First-principles data

| Crystal | Symmetry | Method | Electron Fröhlich coupling constant | Eb (electron polaron) [meV] | m*_pol (electron) [m_e] | Average LO phonon energy [meV] |
|---|---|---|---|---|---|---|
| orthorhombic LaPS | Pnma | r²SCAN | 0.622 | 19 | 0.40 | 31 |